Calculated properties

Sr2S2O7 (Cm); r²SCAN; electronic dielectric constant: 2.63; ionic contribution to the dielectric constant: 4.13; refractive index (RI): 1.62; birefringence: 0.064; normal-incidence reflectance below the band gap: 0.056; high-frequency polarizability α_∞: 13.8 Å³ per formula unit